r2SCAN meta-GGA predicts that Mg3AuSn (Pmma) has a theoretical band gap with spin-orbit coupling of 0.00 eV.